DFT results

According to VASP (PBEsol), GaAs with 1×10¹³ cm⁻³ Ge at +0.45% strain has a binding energy of 22.3 meV, a rms radius of 4.24 nm and a freeze-out temperature of 31.1 K.